Calculated properties

* junction with 2 atomic layers of AlP sandwiched between Al and Si(110): PBEsol log10 of the density of mid-gap states 13.42 per eV and cm², work of separation 2.02 J/m²